Ga1 Sn1 V4 (P4/mmm, No. 123)
functional: DFT-r2SCAN
N(E_F) including spin-orbit coupling: 0.81 per eV per atom

LaScAgZn (F-43m)
functional: DFT-r2SCAN
interband imaginary permittivity ε″ at 3 eV: 13
interband imaginary permittivity ε″ at 5 eV: 3.5

C15H13HgNOS2 (Cc)
functional: r2SCAN+rVV10
mean atoms-in-molecules (AIM) charge on N: -1.31 e
mean atoms-in-molecules (AIM) charge on H: 0.07 e
mean atoms-in-molecules (AIM) charge on Hg: 0.58 e
mean atoms-in-molecules (AIM) charge on C: 0.07 e
mean atoms-in-molecules (AIM) charge on O: -1.21 e
mean atoms-in-molecules (AIM) charge on S: 0.04 e

Na5Nd4Si4O16F (I-4), F on O's site, site 8g at 0.2 0.77 0.05
functional: DFT-HSE06
remark: 4f levels left out
transition level (+/-) above E_v: 5.13 eV
transition level (+/-) below E_c: 1.19 eV

O4 Se1 Te1 (Cc, No. 9), holes
functional: HSE06 + spin-orbit coupling
thermoelectric power at room temperature and a carrier density of 1e+18 cm⁻³: 676 μV/K
thermoelectric power at room temperature and a carrier density of 1e+19 cm⁻³: 478 μV/K
thermoelectric power at room temperature and a carrier density of 1e+20 cm⁻³: 284 μV/K
thermoelectric power at room temperature and a carrier density of 1e+21 cm⁻³: 110 μV/K

Ba2 Pt1 Sn3 (Fmmm, No. 69)
functional: DFT-r2SCAN
Sn 5p orbital occupancy per atom: 3.2
barycentre of the filled part of the Sn 5p band referenced to the Fermi energy: -2.23 eV

Li5 O6 Tc1 (C2/m, No. 12), T = 300 K
functional: DFT-r2SCAN
κ_L along a in a single 100 nm grain: 3.6 W/(m·K)
single-grain lattice thermal conductivity κ_l (b axis, 100 nm grain): 3.5 W/(m·K)
lattice thermal conductivity κ_L of an individual 100 nm crystallite along the c axis: 3.3 W/(m·K)

Co1 K2 O8 Si3 (P1, No. 1)
functional: DFT-HSE06
largest sphere-integrated Co moment magnitude: 2.52 μ_B

C3 Cr2 N1 Ti2 (R-3m, No. 166), (11-20) slab, 4.4 Å thin film
functional: DFT-r2SCAN
⟨d_NN⟩: 1.971 Å
separation of the film's two opposite outermost atomic planes: 3.086 Å
separation of the closest pair of atoms: 1.902 Å

C54 TiSi2 (Fddd), face: (0 0 1), rich: Si
functional: DFT-r2SCAN
minimum surface energy among (001) terminations at the Si-rich end of the chemical potential range: 1.85 J/m^2

C6H12CaN4O9S2 (P-1)
functional: r2SCAN+rVV10
splitting of the top two valence bands: 0.01 eV

Fm-3m HoAs(100) on Imma Zn2SnO4(010) [spinel (110)]
functional: r2SCAN+rVV10
remark: this method failed a lab check: work of separation
separation work: 1.66 J/m^2

Al1 Au14 Mg1 (P4/mmm, No. 123), Va_Au⁰ (site 5 of 5), 32-atom supercell, referenced to the pure elements
functional: DFT (LDA)
remark: doubtful: it includes the strain energy of another functional's geometry
defect formation energy: 1.43 eV

Al2 Ga1 O7 P1 (Cm, No. 8)
functional: DFT-PBEsol
static ε_r: 8.1

Be2 Ca2 Si3 Sr1 Zn1 (Cmcm, No. 63), (101) slab
functional: DFT (LDA)
E_vac − E_F: 3.57 eV

Hg2 Mg2 Se1 Te3 (Pm, No. 6)
functional: vdW-DF3-opt2
orientationally averaged effective hole mass (harmonic average): 0.259 m₀

Ag1 Al1 (Pmmn, No. 59)
functional: DFT-r2SCAN
dip position in the reflection spectrum: 400 nm
dip reflectance: 66 %

rock-salt ZnSe, under biaxial strain of +3% in the (001) plane
functional: DFT-r2SCAN
ρ_calc: 6.164 g/cc
⟨d_NN⟩: 2.594 Å
minimum first-shell coordination distance d_min of Se: 2.594 Å
longest center-to-vertex distance in the Se coordination polyhedron: 2.738 Å
strain along the (001) plane normal: -2.411 %
experiment: unstrained ZnSe (F-43m): density 5.263 g/cm³

S1 Se1 Te2 Zr2 (P3m1, No. 156), at 0.5 GPa
functional: r2SCAN+D3(BJ)
N(E) within ~0.2 eV of E_F: 0.136 states/eV per atom

O9 Pu2 Rb3 Tl1 (P-3m1, No. 164)
functional: r2SCAN+U
electric field gradient V_zz at Tl: -5.23 ×10²¹ V/m²
EFG asymmetry parameter η at the Tl site: 0.00

Cl8 Na6 Ni1 (Fm-3m, No. 225)
functional: r2SCAN+U
net magnetization: 0.00 μ_B/atom

Au2 O7 Se2 (Pba2, No. 32), F_O, Wyck. 2a, frac. coords. 0 0 0.69
functional: DFT-HSE06
remark: further charges may be stable
donor level (+/0) above E_v: 1.59 eV
donor level (+/0) below E_c: 1.40 eV
acceptor level (0/-) above E_v: 2.40 eV
acceptor level (0/-) below E_c: 0.59 eV

Ag1 Cl6 Hg2 Na1 (C2/c, No. 15)
functional: r2SCAN+rVV10
convex hull distance ΔE_hull: 40 meV per atom
energy of cohesion: 2.40 eV atom⁻¹
ρ_calc: 4.78 g/cc
E_form (SOC): -1.026 eV atom⁻¹

C1 Ge5 Si3 Sn3 (Cm, No. 8), Va_Sn⁰ (next to 1 C), 36-atom supercell, referenced to the pure elements
functional: rVV10
remark: doubtful: it includes the strain energy of another functional's geometry
defect formation energy: 1.29 eV

C7H4O3Pb (P21/c)
functional: r2SCAN+rVV10 shifted to the HSE06 gap
refractive index (589 nm, 23° from c): 1.89
n (E ∥ b, λ = 589 nm): 2.00
n (λ = 589 nm, E at 45° to a): 2.08

Bi2 La3 Te1 (P-3m1, No. 164)
functional: r2SCAN+rVV10
single-crystal elastic constant C11: 95.1 GPa
single-crystal elastic constant C12: 28.6 GPa
single-crystal elastic constant C13: 43.3 GPa
single-crystal elastic constant C33: 78.4 GPa
single-crystal elastic constant C44: 47.9 GPa
single-crystal elastic constant C14: 21.1 GPa

Ta4MgC2As (P-6m2)
functional: r2SCAN+SOC
V/N: 15.0 Å3/atom

Ca1 Co1 N1 (P4₂/mmc, No. 131), temperature: 300
functional: Boltzmann equation in r2SCAN
mean fractional phonon linewidth ⟨Γ/ω⟩ at room temperature from r²SCAN: 1.0 %
r2SCAN BTE coherent share of κ_lat at room temperature: 1.77 %

Sc11Ag4Al9 (Cmmm)
functional: DFT-r2SCAN
mean atoms-in-molecules (AIM) basin volume for Sc: 12.4 Å³
mean atoms-in-molecules (AIM) basin volume for Ag: 25.9 Å³
mean atoms-in-molecules (AIM) basin volume for Al: 25.1 Å³

Fe1 Ni1 Pt1 (I4mm, No. 107)
functional: MS1
V/N: 12.5 Å3/atom

Co4 Ir1 Ni3 (P2/m, No. 10)
functional: DFT-PBEsol
calculated energy gap: 0.00 eV

Au1 Ca3 (P2₁/m, No. 11)
functional: DFT-r2SCAN
worst-axis ρ_0λ: 24.8 ×10⁻¹⁶ Ω m²